Computed values

At the PBE level, tetragonal LiZnMn₂Te₄ (I4̄, #82) shows a conventional cell volume of 485.6 Å³, a number of formula units Z of 2 and a volume per atom of 30.35 Å³.
According to PBEsol, monoclinic RbNa₂Sc₃Se₆ (Cm, #8) has a conventional cell volume (Z = 2) of 585.1 Å³.
According to r2SCAN, triclinic La₃₆W₅O₆₆(SO₆) (P1̄, #2) has a conventional cell volume (114 atoms) of 1815 Å³.
According to LDA, monoclinic Mg₂SiGeO₆ (Cm, #8) has a conventional cell volume (20 atoms) of 189.9 Å³.
At the r2SCAN+rVV10 level, Rb2NiS2 (Immm) shows a conventional cell volume of 243.1 Å³ and a number of formula units Z of 2.
At the SevenNet-0+D3(BJ) (machine-learned potential) level, BaHf2O5 (C2/m) shows a conventional cell volume (Z = 6) of 717.4 Å³.
At the PBEsol level, trigonal Ca₃NbSn₂O₉ (P3̄m1, #164) shows a conventional cell volume of 195.5 Å³ and a number of atoms in the cell of 15.
According to GFN1-xTB (tight binding), SnSi3Ge4 (Cm) has a conventional cell volume of 771.3 Å³ and a number of formula units Z of 4.
According to TM, TiCoGe (P-62m) has a conventional cell volume of 120.3 Å³ and a number of formula units Z of 3.
According to AM05+SOC, TiS (P63/mmc) has a conventional cell volume of 56.96 Å³ and a number of formula units Z of 2.
According to MACE-MPA-0 (machine-learned potential), BaSrMgMoO6 (F-43m) has a conventional cell volume (40 atoms) of 532.3 Å³.
According to PBEsol, tetragonal Hf₂Pt₂GaBi (P4̄m2, #115) has a conventional cell volume (6 atoms) of 123.5 Å³.
At the PET-OMAD-S (machine-learned potential) level, orthorhombic Cd₂HgS₂Te (Imm2, #44) shows a conventional cell volume (12 atoms) of 333.9 Å³.
According to LDA, trigonal In₂HfI₆ (P3̄1m, #162) has a conventional cell volume of 345.0 Å³, a number of atoms in the cell of 9 and a volume per atom of 38.33 Å³.
According to vdW-DF3-opt2, 3R-Nb₂CS₂ has a conventional cell volume (hexagonal axes, Z = 3) of 234.6 Å³.
According to r2SCAN, ScNi2Ga (Fm-3m) has a conventional cell volume of 214.6 Å³, a number of atoms in the cell of 16 and a volume per atom of 13.41 Å³.
At the MACE-MPA-0 (machine-learned potential) level, Ba3In2O6 (I4/mmm) shows a conventional cell volume of 398.3 Å³, a number of atoms in the cell of 22 and a volume per atom of 18.11 Å³.
According to vdW-DF-cx, rhombohedral SnGe₂C (R3m, #160) has a conventional cell volume (hexagonal axes) of 236.8 Å³ and a number of formula units Z of 3.
At the r2SCAN level, monoclinic KY₂NbO₆ (C2/m, #12) shows a conventional cell volume of 557.3 Å³, a number of formula units Z of 4 and a volume per atom of 13.93 Å³.
According to rVV10, TiCr2TeS5 (Cm) has a conventional cell volume of 364.1 Å³ and a number of atoms in the cell of 18.
According to RPBE, full-Heusler Co₂MnSn has a conventional cell volume of 220.6 Å³, a number of atoms in the cell of 16 and a volume per atom of 13.79 Å³.
At the PBE level, rhombohedral Sc₃H₂CO (R3m, #160) shows a conventional cell volume (hexagonal axes, Z = 3) of 226.4 Å³ and a volume per atom of 10.78 Å³.
According to r2SCAN+rVV10, tetragonal Ag₃Cu₇ (P4/mmm, #123) has a conventional cell volume of 130.1 Å³ and a number of formula units Z of 1.
At the PET-MAD-S 1.6+D3(BJ) (machine-learned potential) level, In2Te4S (C2/m) shows a conventional cell volume (14 atoms) of 444.8 Å³.